Calculated properties

CoTe5Ti2 [P63/mmc] by r2SCAN+rVV10 (remark: the magnetic order is undecided) -> net magnetic moment 0.00 μB per formula unit
Co2K2O6Pt [C2/m] by r2SCAN+U -> magnetic moment 0.00 μB per formula unit
MnO3V [I41/amd] by r2SCAN+U -> net moment 6.0 μB/formula unit
Al2Li2O5V [P2/c] by r2SCAN+U -> magnetic moment 0.00 μB per formula unit
Ba2CoNbO6 [R-3m] by r²SCAN -> magnetic moment per formula unit 0.00 μB
Co2Ni3 [P4132] by r²SCAN -> total spin moment per formula unit 5.88 μB
La10Sb3Te3 [P-62m] by r2SCAN+rVV10 -> magnetic moment 0.00 μB/formula unit
BaGd2ZnO5 [Pnma] by PBEsol -> total spin moment per formula unit 0.00 μB
BiO7RuTa [P1] by r2SCAN+rVV10 (remark: the magnetic order is undecided) -> net moment 0.32 μB/formula unit
B4IrNd2Ru3 [P-4m2] by r²SCAN (remark: 4f moments left out) -> net magnetic moment 0.00 μB/formula unit
Ag2F30Hg4Ni3 [P-3] by r2SCAN+rVV10 -> net magnetic moment 0.00 μB per formula unit
As2Ba2Ca [Cmc21] by PBE -> magnetic moment 0.00 μB per formula unit
BaMgPt [Pnma] by r²SCAN -> net moment per formula unit 0.00 μB
ThFeC2 [Cc] by r²SCAN -> net magnetic moment per f.u. 0.00 μB
In5KSe8 [C2/m] by r2SCAN+rVV10 -> total magnetic moment 0.00 μB/formula unit
GaGe2OsRe [I4mm] by r2SCAN+rVV10 -> total spin moment 0.00 μB/formula unit
Al6Ba7NiSi7 [P-6m2] by r²SCAN -> magnetic moment 0.00 μB per formula unit
Fe9O17Sr4 [C2] by PBE+U (remark: another spin order may be lower) -> total magnetic moment per formula unit 6.0 μB
CrIr3 [P2/m] by HSE06 (remark: not the ground state) -> magnetic moment 0.00 μB/formula unit
L12 Cu3Au [Pm-3m] by r²SCAN -> net magnetic moment 0.00 μB/formula unit
La4Al3Si [Pmm2] by r²SCAN -> total spin moment 0.00 μB per formula unit
Au2Ti [I4/mmm] by vdW-DF-cx (remark: in its own antiferromagnetic order) -> net magnetic moment per f.u. 0.00 μB
Mg2O8Pb3 [C2/m] by HSEsol -> net magnetic moment 0.00 μB/formula unit
Gd12Al12O35 [P1] by r²SCAN (remark: the magnetic order is undecided) -> total magnetic moment 0.00 μB per formula unit